Co2ScYGe2 in P-3m1
functional: DFT (r2SCAN)
average Bader charge of Y: 1.71 e
average Bader charge of Sc: 1.47 e
average Bader charge of Co: -0.51 e
average Bader charge of Ge: -1.08 e